Simulation summary

1. YSc5C2 in No. 12: LDA (remark: doubtful: it includes the strain energy of another functional's geometry) energy of formation -0.3 eV/atom
2. CaMg2S3 in No. 12: WC (remark: doubtful: it includes the strain energy of another functional's geometry) energy of formation -1.7 eV/atom
3. CoRh2Te4 in Fd-3m: r²SCAN energy of formation -0.3 eV/atom
4. OsICl6 in No. 12: r²SCAN+rVV10 energy of formation -0.5 eV/atom
5. C9H10F6O5 in P21: r²SCAN+rVV10 energy of formation -0.9 eV/atom
6. Ca2Co12Si7 in No. 174: r²SCAN energy of formation -0.3 eV/atom
7. ordered Ta0.625Nb0.375N in No. 38: PET-OMat-S (machine-learned potential) energy of formation -1.1 eV/atom
8. PtPd2Zn in No. 47: r²SCAN+SOC energy of formation -0.3 eV/atom
9. K2FeF5·H2O in No. 15: r²SCAN+U energy of formation -2.4 eV/atom
10. LiCuAl2 in No. 225: r²SCAN energy of formation -0.2 eV/atom
11. Ba4Ga4SnSe12 in P-421c: optB88-vdW energy of formation -1.2 eV/atom
12. Sr2IrTaO6 in No. 12: r²SCAN energy of formation -2.7 eV/atom
13. Ac2HfN2S2 in No. 139: SevenNet-l3i5+D3(BJ) (machine-learned potential) energy of formation -2.1 eV/atom
14. TaNi6Ga in No. 123: MACE-MPA-0 (machine-learned potential) energy of formation -0.4 eV/atom
15. Cd3Zn5Br16 in C2: r²SCAN+rVV10 energy of formation -1.0 eV/atom
16. CsGeO6I in No. 149: LAK energy of formation -1.3 eV/atom